Crystal & Symmetry & Functional & Result \\
\hline
Cs2AgScCl6 & Fm-3m & HSE06+D3 & unit-cell volume (40 atoms) 1114 Å³ \\
Co$_{2}$Se$_{2}$Tl & I4/mmm, tetragonal & DFT-PBEsol & unit-cell volume (Z = 2) 188.4 Å³ \\